We ran PBEsol on aluminium phosphide (AlP) [I-4m2] and found that its cell volume V is 81.72 Å³ and its number of formula units Z is 2. We ran PET-OMat-S (machine-learned potential) on Ti5VN6 [C2/m] and found that its cell volume V is 227.6 Å³ and its number of atoms in the cell is 24.